At the r2SCAN level, La2RhIrAs2O2 (P-4m2, #115) shows a shear modulus of 51.8 GPa, an E of 133 GPa, a Poisson's ratio of 0.29, a D_calc of 8.62 g/cc, a bulk modulus of 103 GPa and a universal anisotropy of 0.63.

At the r2SCAN level, Ca2Zn5Al (Cmcm) shows a bulk resistivity times mean free path along the axis where the product is largest of 24.3 ×10⁻¹⁶ Ω m².

According to r2SCAN, Mg2ZnS3 (Cc, #9) has a frequency of the strongest IR mode of 345 cm^-1, an absolute infrared intensity of the most intense band of 399 km/mol, an IR intensity summed over all modes of 2086 km/mol and a highest polar longitudinal optical phonon frequency of 418 cm^-1.

According to r2SCAN, Sc6Co2Ag (Immm) has a DOS(EF) of 1.07 per eV per atom.

At the r²SCAN+rVV10 level, dicopper tin trisulfide (Cc, #9) shows a D_calc of 4.80 g/cc, a signed distance to the hull of all other phases (positive above) of 21 meV per atom and an atomisation energy per atom of 3.92 eV atom⁻¹. Experiment gives it a density of 4.708 g/cm³ (monoclinic, single crystal, X-ray density).

At the r2SCAN level, CaPdGe (P-62m, #189) shows a DOS(EF) of 0.39 per eV per atom.

According to r2SCAN, La2Ir4Ga3Ge (P-4m2, #115) has an average volume per atom of 18.9 Å3/atom.

According to r2SCAN, ordered CdS0.2Se0.8 (I-4m2, #119) has a lowest zone-center optical phonon frequency (negative if imaginary) of 34.87 cm^-1, an average lattice thermal conductivity at room temperature of 7.019 W/m-K, a lattice thermal conductivity κ⊥ (normal to c) at room temperature of 7.432 W/m-K and a mean phonon thermal conductivity κph at room temperature, excluding phonon-isotope scattering of 7.193 W/m-K.

According to r2SCAN, LaSb3O9 (Cmcm, #63) has a largest phonon frequency in the Brillouin zone of 864 cm^-1, a mean vibrational frequency of 385 cm^-1, a Debye temperature from the first moment of the phonon density of states of 739 K, a width of the widest forbidden frequency range between phonon bands of 35 cm^-1, a zero-point vibrational energy (ZPVE) of 71.7 meV per atom and a mass-specific isochoric heat capacity at 298 K of 0.368 kJ/(kg K).

According to r²SCAN shifted to the HSE06 gap, Hf2Pd2AlSb (I-42d, #122) has a RI at 589 nm (polarization ⊥ c) of 4.77 and a n (E ∥ c, λ = 589 nm) of 5.00.

According to HSE06, K2Zn2O3 (P21/c, #14) has a calculated band gap of 3.15 eV.

At the HSE06 level, Ra2HBr2F (P4/nmm) shows a calculated direct band gap of 4.94 eV.